Q: What does HSE06 give for silver vanadium trioxide (AgVO3) (No. 11)?
A: The theoretical smallest direct gap is 3.24 eV and the theoretical band gap including spin-orbit coupling is 2.87 eV.

Q: What does r2SCAN give for defect chalcopyrite ZnGa2S4 (I-4) (at 600 K)?
A: The phonon frequency below which 50% of the heat is carried is 50 cm⁻¹ and the phonon frequency below which 90% of the heat is carried is 84 cm⁻¹.

Q: What does r²SCAN + spin-orbit coupling give for positive charge carriers (holes) in AlSiSe3 (No. 162)?
A: The thermopower S with 1e+18 carriers/cm³ at 900 K is 757 μV K⁻¹, the thermopower S with 1e+19 carriers/cm³ at 900 K is 559 μV K⁻¹, the thermopower S with 1e+20 carriers/cm³ at 900 K is 360 μV K⁻¹ and the thermopower S with 1e+21 carriers/cm³ at 900 K is 159 μV K⁻¹.

Q: What does r2SCAN give for Rb2Sn(PO4)2 (No. 147)?
A: The Pugh's ductility index (B/G) is 2.02, the longitudinal elastic wave velocity (vl) is 4.54 km s⁻¹, the shear-wave speed cs is 2.48 km s⁻¹, the mean sound speed is 2.76 km s⁻¹, the TD is 326 K and the minimum lattice contribution to the thermal conductivity is 0.83 W/(m K).

Task: estimate the r²SCAN+rVV10 result for the tetragonal CuAl2(211)/trigonal NiTe2(0001) interface.
Answer: ideal work of separation 1.18 J/m2, minimum atom–atom distance between film and substrate 2.47 angstrom and work function difference (CuAl2 minus NiTe2) -0.445 eV

Task: estimate the HSE06 + spin-orbit coupling result for the junction between GaAs and GaP0.625Sb0.375 on GaAs(001).
Answer: conduction-band edge of GaP0.625Sb0.375 above that of GaAs 0.348 eV, valence-band edge of GaAs above that of GaP0.625Sb0.375 -0.270 eV, theoretical band gap Eg of GaAs 1.304 eV and theoretical band gap Eg of GaP0.625Sb0.375 1.383 eV

Q: What does r²SCAN+rVV10 give for PbSnBrCl3 (No. 63)?
A: The V/N is 34.7 Å³ per atom.

Task: estimate the HSE06 result for indium replacing germanium or silicon at the interface of PtSi(110) on Si0.5Ge0.5(111) (1.25×10¹⁴ cm⁻²) (remark: the Fermi level reaches a band edge; an idealized interface; the same calculation in r2SCAN failed its lab check).
Answer: Schottky barrier height for electrons, φBn 0.98 eV and Schottky barrier height to p-type material, φBp -0.06 eV

Task: estimate the GW (G0W0 from r²SCAN) result for Cd3MgSe4 (R3m).
Answer: theoretical energy gap 1.95 eV

Task: estimate the r2SCAN result for YCuAg intermetallic (No. 12).
Answer: reflectivity for light of wavelength 450 nm 45 %, reflectivity for light of wavelength 550 nm 54 %, reflectivity for light of wavelength 633 nm 59 % and reflectivity for light of wavelength 650 nm 60 %

Q: What does r2SCAN give for Ga4AlP3As2 (No. 160) (+3% biaxial strain parallel to (10-10), zero out-of-plane strain)?
A: The lowest optical phonon frequency at Γ (imaginary shown as negative) is 50.19 cm⁻¹.

Task: estimate the r2SCAN result for Zr2FeCo intermetallic (No. 123).
Answer: ħω_p (intraband, unscreened) 5.08 eV, first (lowest) plasmon energy 16.45 eV, solar energy absorption of an opaque layer 46 %, visible light transmittance of a 10 nm film 21 %, hyperbolic spectral bandwidth Δ(ħω) 0.00 eV and average interband contribution to Im(ε) in the 800–2500 nm range 17